Simulation summary

## Rb4Li2BiSb in Amm2
DFT-r2SCAN results
cell volume V: 649.0 Å³
number of atoms in the cell: 16

## Sn2Cu2Ce in P4/nmm
DFT-r2SCAN results
cell volume V: 211.2 Å³
number of formula units Z: 2

## Mn4Ho2Si5 in Ibam
DFT-PBE results
cell volume V: 642.0 Å³
number of formula units Z: 4

## CuPd4 in I4/mmm
r2SCAN+SOC results
cell volume V: 142.6 Å³
number of atoms in the cell: 10

## IrBa6S2Br3 in C2/m
r2SCAN+rVV10 results
cell volume V (Z = 2): 842.6 Å³

## Ni4ZnY in Cmmm
DFT-PBE results
cell volume V (12 atoms): 169.6 Å³

## Ca4AsAt5 in C2/m
r2SCAN+rVV10 results
cell volume V: 757.0 Å³
number of formula units Z: 2
volume per atom: 37.85 Å³

## LaYBi in P4/nmm
DFT-r2SCAN results
cell volume V (Z = 2): 196.7 Å³

## RbCsBrI in P4/mmm
DFT-PBEsol results
cell volume V: 194.2 Å³
number of formula units Z: 1
volume per atom: 48.54 Å³

## SnInPd2Sr in P4/nmm
DFT-r2SCAN results
cell volume V: 233.3 Å³
number of atoms in the cell: 10
volume per atom: 23.33 Å³

## CaMn2Br6 in Pnnm
r2SCAN+U+rVV10 results
cell volume V: 506.3 Å³
number of formula units Z: 2

## SnLa2MgO6 in R-3
DFT-HSE06 results
cell volume V (hexagonal axes): 384.8 Å³
number of formula units Z: 3
volume per atom: 12.83 Å³

## ZnMoO4 in P2/c
MACE-MPA-0 (machine-learned potential) results
cell volume V (12 atoms): 138.2 Å³

## VMg5O6 in C2/m
DFT-r2SCAN results
cell volume V (24 atoms): 226.6 Å³

## LiReO4 in Cmcm
DFT-r2SCAN results
cell volume V (Z = 4): 319.0 Å³

## Cu5Ni in C2/m
PET-OMat-S (machine-learned potential) results
cell volume V: 138.9 Å³
number of atoms in the cell: 12